Simulation summary

1. 1T-CrTe₂ (space group P-3m1): DFT-LDA total magnetization per formula unit 2.33 Bohr magnetons
2. NpAsTe (space group P21/m): r2SCAN+rVV10 total magnetization per formula unit 0.00 Bohr magnetons
3. Na2CuAlP2 (space group P-4m2): r2SCAN+rVV10 total magnetization per formula unit 0.00 Bohr magnetons
4. Ga₅O₁₂Sc₃ (space group Ia-3d): HSE06 hybrid DFT total magnetization per formula unit 0.00 Bohr magnetons
5. Ge₂NiY₆ (space group P-62m): r2SCAN meta-GGA total magnetization per formula unit 2.83 Bohr magnetons
6. Rb2PH2 (space group Cm): r2SCAN meta-GGA total magnetization per formula unit 0.00 Bohr magnetons
7. As₂GeMn (space group I-42d): HSE06+D3 (remark: in its own antiferromagnetic order) total magnetization per formula unit 0.00 Bohr magnetons
8. RbK2MnF7 (space group P4/mbm): r2SCAN meta-GGA (remark: another spin order may be lower) total magnetization per formula unit 3.00 Bohr magnetons
9. As₂Ba₂OZn₂ (space group C2/m): r2SCAN meta-GGA total magnetization per formula unit 0.00 Bohr magnetons
10. MgN₂Sn (space group P4₁2₁2): r2SCAN meta-GGA total magnetization per formula unit 0.00 Bohr magnetons
11. CoCu4Sn (space group F-43m): AM05+SOC (remark: not the ground state; doubtful) total magnetization per formula unit 1.46 Bohr magnetons
12. Mn5Ir4 (space group I4/mmm): DFT-LDA (remark: not the ground state; doubtful) total magnetization per formula unit 6.79 Bohr magnetons